Q: What does SevenNet-0 (machine-learned potential) give for Si<sub>6</sub>CSnGe<sub>4</sub> (Cm)?
A: The volume of the conventional unit cell (24 atoms) is 485.5 Å³.